First-principles data

| formula | symmetry | theory | remark | result |
|---|---|---|---|---|
| La2MgGeO6 | No. 146 | r²SCAN+U | - | net magnetic moment 0.00 μB/formula unit |
| RbBiTi2O6 | No. 160 | DFT-r2SCAN | - | magnetic moment per formula unit 0.00 μB |
| bismuth antimonate | No. 52 | DFT-r2SCAN | - | total spin moment 0.00 μB/formula unit |
| manganese bromide | No. 164 | BEEF-vdW | in its own antiferromagnetic order | total spin moment 0.00 μB/formula unit |